First-principles data

When orthorhombic GdH3Lu2O3 (Pnma) is calculated with PBEsol, at the ground state's structure, the estimated E_C − E_5d(Ce³⁺) is 0.56 eV.